DFT results

compound	symmetry	method	result
Ge₂AlTaO₆	R3, #146	rev-vdW-DF2	conventional cell volume (hexagonal axes) 426.9 Å³; number of atoms in the cell 30; volume per atom 14.23 Å³
BiO(IO₃)	Pca2₁, #29	HSEsol	cell volume (24 atoms) 347.3 Å³
Co2PtPd	Pmmm	PBE	volume of the unit cell (4 atoms) 53.61 Å³
Al₂GeO₂	I4/mmm, #139	MACE-MPA-0 (machine-learned potential)	volume of the conventional unit cell 142.3 Å³; number of atoms in the cell 10
intermetallic Mg₂CoZn₃	R3̄m, #166	MACE-MPA-0 (machine-learned potential)	unit-cell volume (hexagonal axes, 18 atoms) 278.0 Å³
ZrMoRu2N2	P4mm	PBEsol	unit-cell volume 75.36 Å³; number of atoms in the cell 6; volume per atom 12.56 Å³
ZnAt2	P-3m1	r²SCAN+rVV10	unit cell volume 104.0 Å³; number of atoms in the cell 3
TiMo₃C₂N₂	I4/mmm, #139	PBEsol	unit cell volume (16 atoms) 158.1 Å³
Sr₄Al₂TaNbO₁₂	I4/mmm, #139	PBEsol	unit cell volume 479.2 Å³; number of formula units Z 2; volume per atom 11.98 Å³
Ca2CuZn	R3m	r²SCAN+rVV10	cell volume V (hexagonal axes) 328.2 Å³; number of formula units Z 3
MgZnSSe	R3m, #160	PET-OMAD-S (machine-learned potential)	unit cell volume (hexagonal axes) 1078 Å³; number of atoms in the cell 48
sodium lithium lanthanum phosphide (NaLi₂LaP₂)	P3̄m1, #164	PET-OMAD-S (machine-learned potential)	unit-cell volume (Z = 1) 112.4 Å³
Tl	Im-3m	r2SCAN	unit cell volume 59.51 Å³; number of atoms in the cell 2
intermetallic CoPt₂Cu₂Al	Fmm2, #42	PBEsol	volume of the unit cell 320.3 Å³; number of atoms in the cell 24; volume per atom 13.34 Å³
intermetallic Ta₃Pt₅	Cmmm, #65	PET-OMat-S (machine-learned potential)	volume of the unit cell (16 atoms) 259.9 Å³; volume per atom 16.24 Å³
intermetallic CrCo₂In	Fm3̄m, #225	PET-OMat-S (machine-learned potential)	volume of the conventional unit cell 211.4 Å³; number of formula units Z 4